DFT results

| Crystal | Symmetry | Case | Theory | E_ads of CO (HSE06+D4) [eV] |
|---|---|---|---|---|
| Ag4HgGe2S7 | Cc | (010) surface | the study of adsorption in HSE06+D4 (starting from r2SCAN's structures) | -0.36 |
| Zn4RbAs3 (001) surface | P4/mmm | - | the study of adsorption in HSE06+D4 (starting from r2SCAN's structures) | -0.29 |